## In6As5Sb [Pmm2]
PET-OMat-S+D3(BJ) (machine-learned potential) results
enthalpy of formation: -0.14 eV atom⁻¹